compound & symmetry & system & theory & ε$_{∞}$ used in AMSET \\
\hline
FeAsTe & P21/c & - & perturbation theory (r2SCAN) & 21.3 \\
CuAuAs2Te2 & Cc & temperature: 600, bands: hse06, carriers: electrons, doping: 19 & perturbation theory (r2SCAN) & 28.1 \\
RhBiTe & P2$_{1}$3, cubic & - & perturbation theory (r2SCAN) & 31.9 \\
Sn$_{2}$Ba$_{3}$ & P4$_{3}$2$_{1}$2, tetragonal & - & perturbation theory (r2SCAN) & 18.9 \\